1. Sr2GeO4 [I4/mmm]: r2SCAN electrons per atom (filled shells, Ge 4s) 0.6, band centre from the valence band top (filled shells, Ge 4s) -7.54 eV, electrons per atom (filled shells, Ge 4p) 0.9, band centre from the valence band top (filled shells, Ge 4p) -4.43 eV, electrons per atom (filled shells, O 2p) 5.2, band centre from the valence band top (filled shells, O 2p) -1.82 eV
2. Ni3Cu [R-3m]: r2SCAN electrons per atom (filled shells, Ni 3d) 8.8, band centre from the Fermi level (filled shells, Ni 3d) -2.27 eV, electrons per atom (filled shells, Cu 3d) 9.8, band centre from the Fermi level (filled shells, Cu 3d) -3.07 eV